DFT results

When In3Ta4Y2C3 (C2/c, monoclinic) is calculated with DFT-r2SCAN, the unit cell volume (Z = 4) is 830.9 Å³ and the volume per atom is 17.31 Å³.
We ran HSEsol on AlZn2O2N (Cmc2_1, orthorhombic) and found that its unit cell volume (Z = 4) is 265.2 Å³.
We ran DFT-PBEsol on SrTe (P6_3/mmc, hexagonal) and found that its unit cell volume (Z = 2) is 146.3 Å³.
We ran DFT-PBE on cubic PbZrO3 (Pm-3m) and found that its unit cell volume is 73.48 Å³, its number of atoms in the cell is 5 and its volume per atom is 14.70 Å³.
When Zn3SSeTe (Imm2) is calculated with DFT-PBEsol, the unit cell volume is 275.9 Å³ and the number of atoms in the cell is 12.
When TiBaP2 (R-3m, rhombohedral) is calculated with PET-MAD-S 1.6 (machine-learned potential), the unit cell volume (hexagonal axes, 12 atoms) is 274.4 Å³.
We ran r²SCAN+rVV10 on GeSbTe3 (R3m, rhombohedral) and found that its unit cell volume (hexagonal axes, Z = 3) is 453.6 Å³ and its volume per atom is 30.24 Å³.
When L11 PdPt is calculated with DFT-r2SCAN, the unit cell volume (hexagonal axes) is 90.59 Å³, the number of atoms in the cell is 6 and the volume per atom is 15.10 Å³.
We ran WC on SnPb3O6 (R-3, rhombohedral) and found that its unit cell volume (hexagonal axes) is 429.9 Å³ and its number of formula units Z is 3.
We ran DFT-r2SCAN on Hf3Y2BaTe3 (I4/mmm, tetragonal) and found that its unit cell volume is 1041 Å³ and its number of formula units Z is 4.
We ran DFT-r2SCAN on AlCd2AgTe4 (I-42m, tetragonal) and found that its unit cell volume is 526.9 Å³ and its number of formula units Z is 2.
When BaB2C5 (C2) is calculated with DFT-PBEsol, the unit cell volume (32 atoms) is 421.4 Å³.
We ran DFT-PBEsol on GaInTeS5 (P1, triclinic) (remark: doubtful: it relaxed to a cell whose proportions differ from the given one's by over 8%) and found that its unit cell volume is 209.8 Å³, its number of formula units Z is 1 and its volume per atom is 26.23 Å³.
We ran r²SCAN+rVV10 on TlNa2CsSiO4 (Ima2, orthorhombic) and found that its unit cell volume (36 atoms) is 602.6 Å³.
When Ta2Co2K4O11 (R-3m, rhombohedral) is calculated with r²SCAN+U, the unit cell volume (hexagonal axes, Z = 3) is 816.8 Å³ and the volume per atom is 14.33 Å³.
We ran DFT-PBEsol on Co7Ru (P4/mmm, tetragonal) and found that its unit cell volume (Z = 1) is 85.93 Å³.